crystal & symmetry & theory & result & experiment \\
\hline
MoO5Y2 & Pnma & r²SCAN+U & theoretical min. direct gap 2.01 eV & - \\
CdSe & Pmmn & HSE06 & theoretical min. direct gap 1.61 eV; theoretical energy gap including spin-orbit interaction 1.54 eV & CdSe (P63mc): band gap 1.7 eV (bulk); CdSe (phase not stated): band gap 1.8 eV (bulk value) \\
Bi2HfO6Sr & R3 & HSE06 & theoretical min. direct gap 4.25 eV; theoretical energy gap including spin-orbit interaction 3.48 eV; theoretical minimum direct band gap with spin-orbit coupling 3.52 eV & - \\
C17H9ClN2O2 & P-1 & r²SCAN+rVV10 & theoretical min. direct gap 2.58 eV & - \\